Simulation summary

* P63/mmc MoTe2(0001) on Fm-3m GeTe(100): r²SCAN+rVV10 with HSE06 band edges E_v(MoTe2) - E_v(GeTe) -0.760 eV, E_c(MoTe2) - E_c(GeTe) 0.167 eV
* Bi2CoMnO6 (space group #15): r²SCAN+U E above hull 22 meV/atom, mass per unit volume 8.74 g/cc, energy of formation including the spin-orbit interaction -1.418 eV atom⁻¹
* CsSrInBr6 (space group #149): r²SCAN+rVV10 CBM effective mass 0.82 mₑ
* ZnIn2SnSb4 (space group #121): r²SCAN+rVV10 average partial charge on zinc by Bader partitioning 0.35 e, average partial charge on indium by Bader partitioning 0.50 e, average partial charge on tin by Bader partitioning 0.39 e, average partial charge on antimony by Bader partitioning -0.44 e
* Na3Ca3P2Sb (space group #189): DFT (r2SCAN) lowest q = 0 optical phonon frequency ν_opt (minus sign if imaginary) 102.4 cm-1
* 4H-silicon carbide (space group #186), Al–Sc complex (Al_Si–Sc_Si): hybrid DFT (HSE06) association energy (positive means attraction) for p-type limit, E_F = E_v 0.39 eV, association energy (positive means attraction) for E_F = E_v + E_g/2 -0.45 eV, association energy (positive means attraction) for n-type limit, E_F = E_c -0.45 eV, association energy (positive means attraction) for neutral defects 0.39 eV
* Li2Ca2BiSb (space group #187): r²SCAN shifted to the HSE06 gap with spin–orbit coupling calculated excess of the optical onset over the energy gap 0.86 eV, direct absorption onset at α = 10 μm⁻¹ 2.14 eV, α_direct at λ = 589 nm 9.3 per μm, maximum theoretical PV efficiency for a 0.5-micrometer-thick absorber (direct absorption only) 6.7 %
* K2SrNb6Cl18(01-12) surface (space group #148), top layer K, then 2 Cl: DFT (r2SCAN) calculated surface band gap 1.09 eV